Simulation summary

At the DFT-r2SCAN level, MgCu4Si2 [R-3m, #166] shows a principal EFG component Vzz at the Mg site of -0.60 ×10²¹ V/m², an asymmetry parameter of the electric field gradient at Mg of 0.00, a Mg NQCC (absolute value) of 2.87 MHz, a highest pure quadrupole resonance frequency of magnesium of 0.862 MHz, a principal EFG component Vzz at the Si site of 2.26 ×10²¹ V/m² and an asymmetry parameter of the electric field gradient at Si of 0.00.